Computed values

Calculations on an iron dopant on a hafnium site (FeHf) in Hf₃SnO₈ [No. 3] (Wyckoff position 1c at (0.5, 0.5, 0)) with r2SCAN with HSE06 band edges (remark: further charges may be stable) yield a charge-state transition level (-1/-2) referenced to the VBM of 4.16 eV, a charge-state transition level (-1/-2) under the CBM of 1.34 eV, a charge-state transition level (-2/-4) referenced to the VBM of 5.06 eV and a charge-state transition level (-2/-4) under the CBM of 0.45 eV. With r2SCAN+rVV10 with HSE06 band edges, we obtain for a manganese dopant on an indium site (MnIn) in Na₃Tm₂InSe₆ [No. 12] (remark: 4f levels left out) a charge-state transition level (+1/0) referenced to the VBM of 0.56 eV and a charge-state transition level (+1/0) under the CBM of 1.64 eV. With r²SCAN, we obtain for a magnesium–zinc defect pair (MgIn–ZnIn) in zinc-blende InP a charge-state transition level (0/-2) referenced to the VBM of -0.12 eV. With HSE06, we obtain for hydrogen at an interstitial site (Hᵢ) in gamma-BiB₃O₆ a charge-state transition level (+1/-1) referenced to the VBM of 3.86 eV and a charge-state transition level (+1/-1) under the CBM of 1.08 eV. With HSE06, we obtain for As on S's site in RbPt2S3 [R-3m] a charge-state transition level (+1/0) referenced to the VBM of 0.46 eV, a charge-state transition level (+1/0) under the CBM of 1.71 eV, a charge-state transition level (0/-1) referenced to the VBM of 1.04 eV and a charge-state transition level (0/-1) under the CBM of 1.13 eV. With r2SCAN with HSE06 band edges, we obtain for hydrogen at an interstitial site (Hᵢ) in orthorhombic SrSnO₃ [No. 62] a charge-state transition level (+1/0) referenced to the VBM of 3.51 eV and a charge-state transition level (+1/0) under the CBM of 0.02 eV. With r2SCAN with HSE06 band edges, we obtain for a magnesium dopant on an yttrium site (MgY) in Y₃BiO₇ [No. 2] (lattice site 2i, frac. coords [0.46, 0.99, 0.25]) a charge-state transition level (0/-1) referenced to the VBM of 1.02 eV and a charge-state transition level (0/-1) under the CBM of 2.03 eV. Calculations on a chlorine dopant on an oxygen site (ClO) in laurionite-type Pb(OH)I with r2SCAN with HSE06 band edges yield a charge-state transition level (+1/-1) referenced to the VBM of 2.12 eV and a charge-state transition level (+1/-1) under the CBM of 1.56 eV. Calculations on a calcium–zirconium defect pair (CaY–ZrY) in cubic Y₂O₃ [No. 206] with r²SCAN yield a charge-state transition level (+1/0) referenced to the VBM of -0.16 eV, a charge-state transition level (0/-1) referenced to the VBM of 4.63 eV and a charge-state transition level (-1/-2) referenced to the VBM of 4.83 eV. With HSE06, we obtain for N on O's site in La2MgGeO6 [R-3] a charge-state transition level (+3/+2) referenced to the VBM of 1.45 eV, a charge-state transition level (+3/+2) under the CBM of 4.55 eV, a charge-state transition level (0/-1) referenced to the VBM of 1.99 eV and a charge-state transition level (0/-1) under the CBM of 4.00 eV. With r2SCAN with HSE06 band edges, we obtain for an iron dopant on a copper site (FeCu) in Cu₂CdGeSeS₃ [No. 8] (remark: further charges may be stable) a charge-state transition level (+1/0) referenced to the VBM of 1.10 eV and a charge-state transition level (+1/0) under the CBM of 0.31 eV. With r2SCAN with HSE06 band edges, we obtain for a silicon vacancy (VSi) in SrSnSi₃O₉ [No. 188] a charge-state transition level (-1/-2) referenced to the VBM of 3.12 eV, a charge-state transition level (-1/-2) under the CBM of 2.61 eV, a charge-state transition level (-2/-3) referenced to the VBM of 4.35 eV, a charge-state transition level (-2/-3) under the CBM of 1.38 eV, a charge-state transition level (-3/-4) referenced to the VBM of 4.80 eV and a charge-state transition level (-3/-4) under the CBM of 0.93 eV. Calculations on interstitial H in Ca2ZnO3 [Cmc21] with DD-RSH-CAM yield a charge-state transition level (+1/-1) referenced to the VBM of 4.70 eV and a charge-state transition level (+1/-1) under the CBM of 1.10 eV. With HSE06, we obtain for the oxygen self-interstitial (Oᵢ) in SbO(AsO₄) [No. 19] a charge-state transition level (+2/0) referenced to the VBM of 1.94 eV, a charge-state transition level (+2/0) under the CBM of 2.03 eV, a charge-state transition level (0/-2) referenced to the VBM of 3.48 eV and a charge-state transition level (0/-2) under the CBM of 0.49 eV. Calculations on a magnesium vacancy (VMg) in Mg₂InSbN₄ [No. 31] with HSE06 (remark: further charges may be stable) yield a charge-state transition level (+3/+2) referenced to the VBM of 0.19 eV, a charge-state transition level (+3/+2) under the CBM of 2.05 eV, a charge-state transition level (+2/0) referenced to the VBM of 1.31 eV, a charge-state transition level (+2/0) under the CBM of 0.94 eV, a charge-state transition level (0/-2) referenced to the VBM of 1.83 eV and a charge-state transition level (0/-2) under the CBM of 0.41 eV. Calculations on a manganese dopant on a zirconium site (MnZr) in amorphous Zr₂Al₂O₇ (arithmetic mean over sites) with HSE06 (remark: this method failed its lab check; a learned potential made the glass) yield a charge-state transition level (0/-1) referenced to the VBM of 1.45 eV, a charge-state transition level (0/-1) under the CBM of 3.82 eV, a charge-state transition level (-1/-2) referenced to the VBM of 2.92 eV and a charge-state transition level (-1/-2) under the CBM of 2.35 eV.